HfCu₂Zn (space group No. 225) by rSCAN -> average DOS within approximately ±0.2 eV of the Fermi level 0.303 states/eV per atom, mean carrier speed at the Fermi energy 6.451 10⁵ m/s
Hf2Zr3Rh (space group R-3m) by HSE06 -> average DOS within approximately ±0.2 eV of the Fermi level 0.943 states/eV per atom
CuAgHgSnSe₂Te₂ (space group No. 5) by PBEsol -> average DOS within approximately ±0.2 eV of the Fermi level 0.106 states/eV per atom
Sc2As (space group P4/nmm) by LDA (VWN) -> average DOS within approximately ±0.2 eV of the Fermi level 0.804 states/eV per atom
Mo₂NiRh (space group No. 65) by PBEsol -> average DOS within approximately ±0.2 eV of the Fermi level 0.874 states/eV per atom, mean carrier speed at the Fermi energy 3.628 10⁵ m/s, polycrystalline shear modulus in the Voigt-Reuss-Hill approximation 131.7 GPa, E_VRH 341.4 GPa, polarization-averaged intraband plasma energy 6.144 eV, ⟨ρλ⟩ (orientational average) 7.133 10⁻¹⁶ Ω m²
CoRu₂Ni₂ (space group No. 107) by HSE12 -> average DOS within approximately ±0.2 eV of the Fermi level 0.291 states/eV per atom, DOS spin polarization near E_F -11.91 %, largest on-site spin moment 2.147 μ_B
NiPtBi₃ (space group No. 11), -0.75% strain applied along the [001] axis by HSE12s -> average DOS within approximately ±0.2 eV of the Fermi level 0.435 states/eV per atom
MoPdNi₂Ge₂ (space group No. 99) by revTPSS -> average DOS within approximately ±0.2 eV of the Fermi level 0.844 states/eV per atom